First-principles data

Compound & Symmetry & System & Theory & Surface energy [J/m²] \\
\hline
Ba$_{3}$GeO & R$\bar{3}$ & (10$\bar{1}$4) face & r²SCAN & 0.25 \\
RbAg3Te2 & C2/m & (001) surface, ending in Rb over Te & r²SCAN+rVV10 & 0.33 \\
Cs2AuH2I & P4/mmm & (216) surface & r²SCAN+rVV10 & 0.21 \\
anti-Ruddlesden-Popper Na$_{4}$OI$_{2}$ & - & (1 0 0) face, 11.6 Å thick film & r²SCAN & 0.31 \\